Simulation summary

We ran r2SCAN+rVV10 on Sc7Ru6N2 (I4/mmm) and found that its unit-cell volume is 444.0 Å³ and its number of formula units Z is 2.

When V3Ag (Pm-3m) is calculated with r2SCAN meta-GGA, the volume of the conventional unit cell (Z = 1) is 57.23 Å³.